Calculated properties

Crystal & Space group & Functional & Result \\
\hline
In₄(P₂S₆)₃ & #14 & PBE & unit-cell volume (56 atoms) 1483 Å³ \\
Mn2CoGa & P4/mmm & PBE & unit cell volume 51.44 Å³; number of formula units Z 1 \\
BaSr₂CaZn & #123 & r2SCAN & volume of the unit cell (Z = 1) 241.8 Å³ \\
IrSbSe4 & Pnma & vdW-DF-cx & unit cell volume 544.8 Å³; number of atoms in the cell 24; volume per atom 22.70 Å³ \\